First-principles data

PET-OMat-S (machine-learned potential) gives Y3Cu4Al2 (C2/m) a unit cell volume of 345.5 Å³, a number of atoms in the cell of 18 and a volume per atom of 19.19 Å³.
r²SCAN predicts that Ba3CaTe3Se (No. 38) has a unit cell volume (16 atoms) of 631.6 Å³.
r²SCAN gives ordered Hf0.5Zr0.5B (No. 38) a conventional cell volume (8 atoms) of 105.9 Å³.
PET-MAD-S 1.6 (machine-learned potential) gives indium gallium aluminum nitride (InGa3Al2N6) (No. 156) a unit cell volume of 140.7 Å³, a number of atoms in the cell of 12 and a volume per atom of 11.73 Å³.
PBEsol predicts that ScIn3AlN5 (Imm2) has a unit-cell volume of 282.0 Å³, a number of formula units Z of 2 and a volume per atom of 14.10 Å³.
r2SCAN+rVV10 predicts that LiTeO2Br (P21/m) has a conventional cell volume (Z = 2) of 170.6 Å³.
PBEsol gives the Ta-Re compound Ta5Re3 (No. 123) a conventional cell volume of 130.8 Å³ and a number of formula units Z of 1.
PBE predicts that tantalum titanium silicide (Ta2TiSi6) (No. 21) has a unit cell volume (Z = 2) of 261.8 Å³ and a volume per atom of 14.54 Å³.